Computed values

With r2SCAN+U shifted to the HSE06 gap, we obtain for La2MgCrO6 (No. 12) a computed onset above band gap of 0.27 eV, an onset of direct absorption at 10 per μm of 3.65 eV, a direct absorption at 589 nm of 0.00 per μm and an efficiency of an ideal solar cell 0.5 μm thick by direct absorption of 8.1 %.

Calculations on Y2CoRh (No. 123) with r2SCAN yield a permittivity at 633 nm (ε1) of 2.1 and a permittivity at 633 nm (ε2) of 15.

With r2SCAN with spin–orbit coupling, we obtain for electrons in La2Te4O11 (C2/c) a Seebeck coefficient at 600 K (doping 1e+18 per cm³) of -715 μV/K, a Seebeck coefficient at 600 K (doping 1e+19 per cm³) of -517 μV/K, a Seebeck coefficient at 600 K (doping 1e+20 per cm³) of -319 μV/K and a Seebeck coefficient at 600 K (doping 1e+21 per cm³) of -132 μV/K.

Calculations on Ca3Pd2Si4 (No. 12) with r2SCAN yield a mean interband ε2 from 800 to 2500 nm of 23.

With r2SCAN, we obtain for Tb3GaO6 (No. 36) a static dielectric constant of 13.4.

With r2SCAN, we obtain for La5Si3P (No. 193) a formation energy of -0.90 eV/atom.

Calculations on electrons in SrAg2GeSe4 (I222) with HSE06 with spin–orbit coupling yield a highest power factor over relaxation time (with a coefficient of at least 100 microvolt per K, 300 K) of 4.4 ×10¹⁰ W/(m K² s), a highest power factor over relaxation time (with a coefficient of at least 100 microvolt per K, 600 K) of 13 ×10¹⁰ W/(m K² s) and a highest power factor over relaxation time (with a coefficient of at least 100 microvolt per K, 900 K) of 38 ×10¹⁰ W/(m K² s).

Calculations on the (001) surface of stannite Cu2CdSiTe4 (I-42m) with r2SCAN yield a surface semilocal electron affinity of 3.86 eV and a surface semilocal ionisation energy of 4.63 eV.

With r2SCAN+rVV10, we obtain for Rb2PtPo2 (Immm) a formation energy of -0.75 eV/atom.

With r2SCAN, we obtain for LaIn7 (Fm-3m) an elastic constant (C11) of 62.4 GPa, an elastic constant (C12) of 38.1 GPa and an elastic constant (C44) of 20.8 GPa.

With r2SCAN+rVV10, we obtain for CsNa4Br5 (No. 12) a mean Bader charge (Cs) of 0.82 e, a mean Bader charge (Na) of 0.88 e and a mean Bader charge (Br) of -0.87 e.

Calculations on Fe3Pd (No. 123) with r2SCAN yield a site moments (Pd) of 0.41 μB.